{"formula": "Mn2GeTe3", "sg": "P6_3/mmc", "xc": "r2SCAN+rVV10", "volume [Å³/atom]": 25}
{"formula": "Na3InO2F2", "sg": "R-3m", "xc": "r2SCAN", "volume [Å³/atom]": 12}
{"formula": "PdFeRbF6", "sg": "R-3m", "xc": "r2SCAN+U", "volume [Å³/atom]": 15}
{"formula": "Zn2NH2F3", "sg": "Pc", "xc": "r2SCAN+rVV10", "volume [Å³/atom]": 10}
{"formula": "NaBaB2H8", "sg": "R-3m", "xc": "r2SCAN", "volume [Å³/atom]": 10}
{"formula": "YTlSe2", "sg": "R-3m", "xc": "LDA", "volume [Å³/atom]": 27}
{"formula": "V3H5", "sg": "P-3m1", "case": "no spin", "xc": "r2SCAN", "volume [Å³/atom]": 7}
{"formula": "NiCo2Nb", "sg": "P4/mmm", "xc": "r2SCAN", "volume [Å³/atom]": 12}